[r²SCAN+rVV10] Sr4Sb2N [I4/mmm]: size of the spin moment per nitrogen atom with spin-orbit interaction included = 0.37 Bohr magnetons, spin contribution to the total magnetic moment with SOC = 0.41 μB per formula unit
[r2SCAN] CoTi3Te6 [R-3]: size of the spin moment per titanium atom with spin-orbit interaction included = 0.39 Bohr magnetons, spin contribution to the total magnetic moment with SOC = 1.02 μB per formula unit
[r2SCAN] Ti4ZnBi [Cmmm]: size of the spin moment per titanium atom with spin-orbit interaction included = 0.64 Bohr magnetons
[r²SCAN+rVV10] FrCmSe4 [P4/nbm]: Cm spin moment magnitude (with SOC) = 6.63 Bohr magnetons
[r²SCAN+U] Na2SrWF8 [Pmmm]: size of the spin moment per tungsten atom with spin-orbit interaction included = 1.02 Bohr magnetons, spin contribution to the total magnetic moment with SOC = 1.97 μB per formula unit
[r²SCAN+U] Ba3HfV2O9 [C2]: size of the spin moment per vanadium atom with spin-orbit interaction included = 0.75 Bohr magnetons
[r2SCAN] Ti2PtGa3 [P63/mmc]: size of the spin moment per titanium atom with spin-orbit interaction included = 0.96 Bohr magnetons
[r2SCAN] Tl2Cr3Se6 [C2/m]: size of the spin moment per chromium atom with spin-orbit interaction included = 2.91 Bohr magnetons, spin contribution to the total magnetic moment with SOC = 8.41 μB per formula unit
[r²SCAN+rVV10] PaI2Br [Imm2]: size of the spin moment per protactinium atom with spin-orbit interaction included = 1.45 Bohr magnetons
[r2SCAN] AmCmV2O8 [I-4m2]: size of the spin moment per americium atom with spin-orbit interaction included = 5.23 Bohr magnetons, Cm spin moment magnitude (with SOC) = 6.26 Bohr magnetons
[r²SCAN+U] CrTa2O5N [C2/m]: size of the spin moment per chromium atom with spin-orbit interaction included = 2.44 Bohr magnetons
[r2SCAN] Ta4NbCr [P4/mmm]: size of the spin moment per chromium atom with spin-orbit interaction included = 0.94 Bohr magnetons, spin contribution to the total magnetic moment with SOC = 0.82 μB per formula unit